TiCoGe (P-62m), under an applied pressure of 2.5 GPa; PBEsol+DMFT; largest long-lived d-shell local moment in the paramagnetic state 0.277 μB; largest instantaneous d-shell moment m_inst 1.615 μB; quasiparticle mass renormalisation 1.401
KRhSe2 (R-3m); PBEsol+DMFT; largest long-lived d-shell local moment in the paramagnetic state 0.000 μB; largest instantaneous d-shell moment m_inst 1.167 μB
Cu2NiMoO6 (R3); PBEsol+DMFT; largest long-lived d-shell local moment in the paramagnetic state 1.779 μB; largest instantaneous d-shell moment m_inst 1.843 μB
Rb2CrF5 (P4/mmm); PBEsol+DMFT; largest long-lived d-shell local moment in the paramagnetic state 2.924 μB; largest instantaneous d-shell moment m_inst 3.008 μB
MoFe3Te4 (P-43m); PBEsol+DMFT; largest long-lived d-shell local moment in the paramagnetic state 2.395 μB; largest instantaneous d-shell moment m_inst 2.623 μB
V2W, (10-10) film, about 11 Å thick ({211} on the underlying cubic axes), with Nb for the outermost V; PBEsol+DMFT; largest long-lived d-shell local moment in the paramagnetic state 0.228 μB; largest instantaneous d-shell moment m_inst 1.852 μB; quasiparticle mass renormalisation 1.173
Co3NiMn4 (Im-3m); PBEsol+DMFT; largest long-lived d-shell local moment in the paramagnetic state 3.365 μB; largest instantaneous d-shell moment m_inst 3.561 μB
VFeGa, (110) film, about 10 Å thick, with Al for the outermost Ga; PBEsol+DMFT; largest long-lived d-shell local moment in the paramagnetic state 0.563 μB; largest instantaneous d-shell moment m_inst 1.931 μB; quasiparticle mass renormalisation 1.546
NbCo3 (I4/mmm), under an applied pressure of 6 GPa; PBEsol+DMFT; largest long-lived d-shell local moment in the paramagnetic state 0.410 μB; largest instantaneous d-shell moment m_inst 1.723 μB; quasiparticle mass renormalisation 1.605
Ni3InN (Pm-3m), P(N) center, doped with 25% phosphorus; PBEsol+DMFT; largest long-lived d-shell local moment in the paramagnetic state 0.079 μB; largest instantaneous d-shell moment m_inst 1.028 μB
Nb3CoFe2 (P4/mmm); PBEsol+DMFT; largest long-lived d-shell local moment in the paramagnetic state 1.076 μB; largest instantaneous d-shell moment m_inst 1.977 μB; quasiparticle mass renormalisation 2.568
CaMgCo4 (F-43m); PBEsol+DMFT; largest long-lived d-shell local moment in the paramagnetic state 0.689 μB; largest instantaneous d-shell moment m_inst 1.515 μB; quasiparticle mass renormalisation 2.371